Simulation summary

Within r²SCAN, VFeRu (space group P3̄m1, no. 164) is found to have a total magnetic moment per formula unit of 2.83 μB.
CuInSnSe₄ (space group I4̄, no. 82) was studied in r2SCAN+rVV10, where its total magnetic moment per formula unit equals 0.00 μB.
Within PBE+D3(BJ), VMn₃O₈ (space group R3̄m, no. 166) (remark: another spin order may be lower) is found to have a total magnetic moment per formula unit of 9.98 μB.
Within r2SCAN+rVV10, NaAgSnTe₂ (space group P4/nmm, no. 129) is found to have a total magnetic moment per formula unit of 0.00 μB.
RbMgCrF₆ (space group P312, no. 149) was studied in r²SCAN (remark: another spin order may be lower), where its total magnetic moment per formula unit equals 3.00 μB.
Within r²SCAN, Li₆SrCa₂O₆ (space group R3̄, no. 148) is found to have a total magnetic moment per formula unit of 0.00 μB.
HgTe₂O₅ (space group P2₁/c, no. 14) was studied in r2SCAN+rVV10, where its total magnetic moment per formula unit equals 0.00 μB.
Within r2SCAN+rVV10, LiPrAg2P2 (space group P-3m1) (remark: 4f moments left out) is found to have a total magnetic moment per formula unit of 0.00 μB.
Within r2SCAN+U+rVV10, Cu₂TiO₄ (space group P1̄, no. 2) is found to have a total magnetic moment per formula unit of 0.00 μB.
Within r²SCAN, Cs₆Au₂O (space group P2₁/c, no. 14) is found to have a total magnetic moment per formula unit of 0.7 μB.
Ca₂Mn₅Ga₃ (space group I4/mmm, no. 139) was studied in r²SCAN (remark: the magnetic order is undecided), where its total magnetic moment per formula unit equals 11.73 μB.
Within r2SCAN+D4, Au2Bi (space group Fd-3m) is found to have a total magnetic moment per formula unit of 0.00 μB.
Within r²SCAN, Fe6Ni5Cu (space group Cmmm) is found to have a total magnetic moment per formula unit of 20.70 μB.
Within EV93, Gd2BiO2 (space group I4/mmm) (remark: other calculations of this phase find no net moment) is found to have a total magnetic moment per formula unit of 13.96 μB.
marcasite-type cobalt diselenide was studied in r2SCAN+rVV10, where its total magnetic moment per formula unit equals 1.00 μB.
Hf₄MnFe₃ (space group P4/mmm, no. 123) was studied in GGA-PBEsol, where its total magnetic moment per formula unit equals 0.27 μB.
Within r²SCAN, TiIrAg2 (space group P4/mmm) (remark: another spin order may be lower) is found to have a total magnetic moment per formula unit of 0.82 μB.
VAu₂N (space group Pm, no. 6) was studied in r²SCAN, where its total magnetic moment per formula unit equals 0.00 μB.
AgFeMnO₄ (space group Imma, no. 74) was studied in WC (remark: not the ground state), where its total magnetic moment per formula unit equals 7.00 μB.
VCo₂Ga (space group Fm3̄m, no. 225) was studied in GGA-PBEsol, where its total magnetic moment per formula unit equals 2.00 μB.
Within GGA-PBE, TaOsSi (space group Ima2, no. 46) is found to have a total magnetic moment per formula unit of 0.00 μB.
AlSi₂C₂N (space group P3m1, no. 156) was studied in r²SCAN, where its total magnetic moment per formula unit equals 0.00 μB.
Fe₂InGe (space group Fm3̄m, no. 225) was studied in GGA-PBEsol (remark: not the ground state), where its total magnetic moment per formula unit equals 3.04 μB.
K₅CoO₂Te (space group P4/mmm, no. 123) was studied in r2SCAN+rVV10, where its total magnetic moment per formula unit equals 0.00 μB.
Ti4GeN3 (space group P63/mmc) was studied in r2SCAN+rVV10, where its total magnetic moment per formula unit equals 0.00 μB.
Within r2SCAN+rVV10, Cs₂TeSe₃ (space group Cm, no. 8) is found to have a total magnetic moment per formula unit of 0.00 μB.
Cu₂MgHfTe₄ (space group P4̄2m, no. 111) was studied in r2SCAN+rVV10, where its total magnetic moment per formula unit equals 0.00 μB.
Within r2SCAN+rVV10, Hg₃Cd₂Te₅ (space group R3m, no. 160) is found to have a total magnetic moment per formula unit of 0.00 μB.
Within r²SCAN, Mg₂NiAg (space group P4/mmm, no. 123) is found to have a total magnetic moment per formula unit of 0.25 μB.
FePt₂ (space group I4/mmm, no. 139) was studied in MS1, where its total magnetic moment per formula unit equals 3.73 μB.
Tl₆Cd₂Br₃Cl₇ (space group Cm, no. 8) was studied in r2SCAN+rVV10, where its total magnetic moment per formula unit equals 0.00 μB.
Co₃Pt₂Cu₃ (space group P4mm, no. 99) was studied in LDA, where its total magnetic moment per formula unit equals 5.43 μB.